Computed values

| Compound | Space group | Method | Remark | Result |
|---|---|---|---|---|
| Cu6TaVS8 | P-4m2 | r2SCAN+SOC | The undoped crystal's own electrons and holes change the coefficient by 10 μV/K or more up to 10¹⁸ per cm³ at 900 K, and the second set's often at heavier doping and lower temperature too. Those values hang on the gap, and on giving electrons and holes the same relaxation time. r2SCAN usually makes a gap too narrow. HSE06 gives these bands a gap of 2.14 eV | intrinsic σ/τ along the a axis at 600 K 3.2e-05 ×10¹⁸ per Ω m s; intrinsic σ/τ along the a axis at 900 K 0.0039 ×10¹⁸ per Ω m s; relaxation-time-normalized electrical conductivity of the undoped crystal parallel to the c axis at 600 K 3.6e-05 ×10¹⁸ per Ω m s; relaxation-time-normalized electrical conductivity of the undoped crystal parallel to the c axis at 900 K 0.0046 ×10¹⁸ per Ω m s |
| Ag2Bi2O2SeS | P4mm | HSE06+SOC | - | intrinsic σ/τ along the a axis at 600 K 0.00085 ×10¹⁸ per Ω m s; intrinsic σ/τ along the a axis at 900 K 0.035 ×10¹⁸ per Ω m s; relaxation-time-normalized electrical conductivity of the undoped crystal parallel to the c axis at 600 K 0.00038 ×10¹⁸ per Ω m s; relaxation-time-normalized electrical conductivity of the undoped crystal parallel to the c axis at 900 K 0.012 ×10¹⁸ per Ω m s |
| stannite Cu$_{2}$HgGeS$_{4}$ | - | HSE06+SOC | - | σ/τ at zero doping and T = 600 K 0.00010 ×10¹⁸ per Ω m s; σ/τ at zero doping and T = 900 K 0.0071 ×10¹⁸ per Ω m s |
| CdSiAsP | I212121 | HSE06+SOC | - | σ/τ at zero doping and T = 900 K 5.9e-05 ×10¹⁸ per Ω m s |
| CaMgGe | P-62m | HSE06+SOC | - | intrinsic σ/τ along the a axis at 300 K 0.0039 ×10¹⁸ per Ω m s; intrinsic σ/τ along the a axis at 600 K 0.11 ×10¹⁸ per Ω m s; intrinsic σ/τ along the a axis at 900 K 0.48 ×10¹⁸ per Ω m s; relaxation-time-normalized electrical conductivity of the undoped crystal parallel to the c axis at 300 K 0.0096 ×10¹⁸ per Ω m s; relaxation-time-normalized electrical conductivity of the undoped crystal parallel to the c axis at 600 K 0.34 ×10¹⁸ per Ω m s; relaxation-time-normalized electrical conductivity of the undoped crystal parallel to the c axis at 900 K 1.6 ×10¹⁸ per Ω m s |
| Cd2P3I | C2/c | HSE06+SOC | - | ratio of electrical conductivity to relaxation time along the highest-conductivity axis at 900 K without doping 0.00016 ×10¹⁸ per Ω m s; undoped electrical conductivity normalised by relaxation time τ (second principal axis, 900 K) 0.00012 ×10¹⁸ per Ω m s; smallest principal value of intrinsic σ/τ at 900 K 8.5e-05 ×10¹⁸ per Ω m s |
| CuAu-type copper indium diselenide | - | r2SCAN+SOC | The undoped crystal's own electrons and holes change the coefficient by 10 μV/K or more up to 10¹⁹ per cm³ at 300 K, up to 10²⁰ at 600 K and up to 10²⁰ at 900 K, and the second set's often at heavier doping and lower temperature too. Those values, of which some even have their sign reversed, hang on the gap, and on giving electrons and holes the same relaxation time. r2SCAN usually makes a gap too narrow | intrinsic σ/τ along the a axis at 300 K 0.44 ×10¹⁸ per Ω m s; intrinsic σ/τ along the a axis at 600 K 1.3 ×10¹⁸ per Ω m s; intrinsic σ/τ along the a axis at 900 K 2.7 ×10¹⁸ per Ω m s; relaxation-time-normalized electrical conductivity of the undoped crystal parallel to the c axis at 300 K 0.49 ×10¹⁸ per Ω m s; relaxation-time-normalized electrical conductivity of the undoped crystal parallel to the c axis at 600 K 1.5 ×10¹⁸ per Ω m s; relaxation-time-normalized electrical conductivity of the undoped crystal parallel to the c axis at 900 K 3.0 ×10¹⁸ per Ω m s |
| YAg$_{3}$Te$_{3}$ | R-3 | r2SCAN+SOC | - | intrinsic σ/τ along the a axis at 600 K 4.9e-05 ×10¹⁸ per Ω m s; intrinsic σ/τ along the a axis at 900 K 0.0045 ×10¹⁸ per Ω m s; relaxation-time-normalized electrical conductivity of the undoped crystal parallel to the c axis at 600 K 5.3e-05 ×10¹⁸ per Ω m s; relaxation-time-normalized electrical conductivity of the undoped crystal parallel to the c axis at 900 K 0.0056 ×10¹⁸ per Ω m s |
| nevskite (bismuth monoselenide) | P-3m1 | HSE06+SOC | - | σ/τ at zero doping and T = 300 K 8.9 ×10¹⁸ per Ω m s; σ/τ at zero doping and T = 600 K 14 ×10¹⁸ per Ω m s; σ/τ at zero doping and T = 900 K 18 ×10¹⁸ per Ω m s |
| Sr$_{3}$In$_{5}$ | Cmcm | r2SCAN+SOC | The undoped crystal's own electrons and holes change the coefficient by 10 μV/K or more up to 10²¹ per cm³ at 300 K, up to 10²¹ at 600 K and up to 10²¹ at 900 K, and the second set's often at heavier doping and lower temperature too. Those values hang on the overlap, and on giving electrons and holes the same relaxation time. r2SCAN can close a real gap. HSE06 gives these bands no gap | σ/τ at zero doping and T = 300 K 130 ×10¹⁸ per Ω m s; σ/τ at zero doping and T = 600 K 120 ×10¹⁸ per Ω m s; σ/τ at zero doping and T = 900 K 120 ×10¹⁸ per Ω m s |
| anti-Ruddlesden–Popper Ca$_{4}$Bi$_{2}$O | - | r2SCAN+SOC | The undoped crystal's own electrons and holes change the coefficient by 10 μV/K or more up to 10¹⁸ per cm³ at 900 K, and the second set's often at heavier doping and lower temperature too. Those values hang on the gap, and on giving electrons and holes the same relaxation time. r2SCAN usually makes a gap too narrow. HSE06 gives these bands a gap of 0.87 eV | intrinsic σ/τ along the a axis at 300 K 4e-06 ×10¹⁸ per Ω m s; intrinsic σ/τ along the a axis at 600 K 0.0066 ×10¹⁸ per Ω m s; intrinsic σ/τ along the a axis at 900 K 0.10 ×10¹⁸ per Ω m s; relaxation-time-normalized electrical conductivity of the undoped crystal parallel to the c axis at 300 K 1.3e-06 ×10¹⁸ per Ω m s; relaxation-time-normalized electrical conductivity of the undoped crystal parallel to the c axis at 600 K 0.0026 ×10¹⁸ per Ω m s; relaxation-time-normalized electrical conductivity of the undoped crystal parallel to the c axis at 900 K 0.042 ×10¹⁸ per Ω m s |
| BaLaAuSeS$_{2}$ | Cmcm | r2SCAN+SOC | - | σ/τ at zero doping and T = 900 K 3.5e-05 ×10¹⁸ per Ω m s |
| Ta2NiSe5 | Cmcm | r2SCAN+SOC | The undoped crystal's own electrons and holes change the coefficient by 10 μV/K or more up to 10²⁰ per cm³ at 300 K, up to 10²¹ at 600 K and up to 10²¹ at 900 K, and the second set's often at heavier doping and lower temperature too. Those values, of which some even have their sign reversed, hang on the overlap, and on giving electrons and holes the same relaxation time. r2SCAN can close a real gap | σ/τ at zero doping and T = 300 K 19 ×10¹⁸ per Ω m s; σ/τ at zero doping and T = 600 K 27 ×10¹⁸ per Ω m s; σ/τ at zero doping and T = 900 K 34 ×10¹⁸ per Ω m s |
| Sr$_{3}$GeO | Imma | r2SCAN+SOC | The undoped crystal's own electrons and holes change the coefficient by 10 μV/K or more up to 10¹⁸ per cm³ at 600 K and up to 10¹⁹ at 900 K, and the second set's often at heavier doping and lower temperature too. Those values hang on the gap, and on giving electrons and holes the same relaxation time. r2SCAN usually makes a gap too narrow. HSE06 gives these bands a gap of 0.56 eV | σ/τ at zero doping and T = 300 K 0.00042 ×10¹⁸ per Ω m s; σ/τ at zero doping and T = 600 K 0.065 ×10¹⁸ per Ω m s; σ/τ at zero doping and T = 900 K 0.47 ×10¹⁸ per Ω m s |
| CuSn2As3 | Cc | r2SCAN+SOC | The undoped crystal's own electrons and holes change the coefficient by 10 μV/K or more up to 10¹⁹ per cm³ at 300 K, up to 10²⁰ at 600 K and up to 10²⁰ at 900 K, and the second set's often at heavier doping and lower temperature too. Those values, of which some even have their sign reversed, hang on the overlap, and on giving electrons and holes the same relaxation time. r2SCAN can close a real gap | ratio of electrical conductivity to relaxation time along the highest-conductivity axis at 300 K without doping 4.4 ×10¹⁸ per Ω m s; ratio of electrical conductivity to relaxation time along the highest-conductivity axis at 600 K without doping 11 ×10¹⁸ per Ω m s; ratio of electrical conductivity to relaxation time along the highest-conductivity axis at 900 K without doping 18 ×10¹⁸ per Ω m s; undoped electrical conductivity normalised by relaxation time τ (second principal axis, 300 K) 2.1 ×10¹⁸ per Ω m s; undoped electrical conductivity normalised by relaxation time τ (second principal axis, 600 K) 6.2 ×10¹⁸ per Ω m s; undoped electrical conductivity normalised by relaxation time τ (second principal axis, 900 K) 12 ×10¹⁸ per Ω m s |
| AgAsS | Pnma | HSE06+SOC | - | intrinsic σ/τ along the a axis at 300 K 5.8e-06 ×10¹⁸ per Ω m s; intrinsic σ/τ along the a axis at 600 K 0.0055 ×10¹⁸ per Ω m s; intrinsic σ/τ along the a axis at 900 K 0.076 ×10¹⁸ per Ω m s; undoped electrical conductivity over relaxation time along the b axis at 300 K 4.4e-05 ×10¹⁸ per Ω m s; undoped electrical conductivity over relaxation time along the b axis at 600 K 0.042 ×10¹⁸ per Ω m s; undoped electrical conductivity over relaxation time along the b axis at 900 K 0.54 ×10¹⁸ per Ω m s |